Calculated properties

crystal, symmetry, case, theory, result
C54 TiGe2, Fddd, -0.5% uniaxial strain along [001], WC, density of states N(E) averaged over approximately EF ± 0.2 eV 0.363 states/eV per atom
PdNiCu₄, P4/mmm, -, PBEsol, density of states N(E) averaged over approximately EF ± 0.2 eV 0.482 states/eV per atom; Voigt–Reuss–Hill shear modulus 53.65 GPa; E_Hill 146.7 GPa; single-crystal elastic constant C11 255.1 GPa; single-crystal elastic constant C12 124.3 GPa; single-crystal elastic constant C13 176.2 GPa